[PBE+U] trigonal Tl₃Fe₂Cl₉ (space group #164): crystal density = 4.60 g/cm^3